InTaO (space group No. 11) by r2SCAN meta-GGA => unit-cell volume 1263 Å³, number of formula units Z 24